Task: estimate the SevenNet-l3i5 (machine-learned potential) result for Ti5FeZn4 [P4/mmm] (remark: doubtful: it relaxed to a cell whose proportions differ from the given one's by over 8%).
Answer: volume of the conventional unit cell 151.4 Å³ and number of atoms in the cell 10

Q: What does PBEsol give for monoclinic Cu₂GeS₃?
A: The unit cell volume (24 atoms) is 430.1 Å³ and the volume per atom is 17.92 Å³.

Task: estimate the PET-OMAD-S (machine-learned potential) result for Br4 Cs1 K1 Pd1 [Pmmm].
Answer: cell volume 258.8 Å³ and number of atoms in the cell 7

Task: estimate the r2SCAN+rVV10 result for ordered BeSn₀.₅Si₀.₅P₂ [I4̄].
Answer: cell volume (16 atoms) 289.8 Å³ and volume per atom 18.11 Å³

Task: estimate the r2SCAN result for Sc3Os3Ge2Si [P-62m].
Answer: unit cell volume 141.1 Å³ and number of formula units Z 1

Task: estimate the SevenNet-0 (machine-learned potential) result for D022 VNi₃.
Answer: cell volume (Z = 2) 89.31 Å³

Task: estimate the PBEsol result for CoP [Pnma].
Answer: unit-cell volume 88.49 Å³ and number of formula units Z 4

Q: What does SevenNet-l3i5 (machine-learned potential) give for As1 Bi1 La2 O2 Ti1 Zn1 [I2₁2₁2₁]?
A: The cell volume V is 688.2 Å³, the number of atoms in the cell is 32 and the volume per atom is 21.50 Å³.

Task: estimate the PBE result for Cd5 Mg1 S6 [Cm].
Answer: unit-cell volume 613.2 Å³ and number of atoms in the cell 24

Q: What does r2SCAN+rVV10 give for Cl5 F1 Tl2 U1 [Cm]?
A: The conventional cell volume is 504.2 Å³ and the number of atoms in the cell is 18.

Q: What does r2SCAN give for Al1 Mo4 Ru5 [P4/mmm]?
A: The volume of the conventional unit cell (Z = 1) is 143.6 Å³.

Q: What does PET-OMat-S (machine-learned potential) give for Ta2 W3 [C2/m]?
A: The unit cell volume (10 atoms) is 168.8 Å³ and the volume per atom is 16.88 Å³.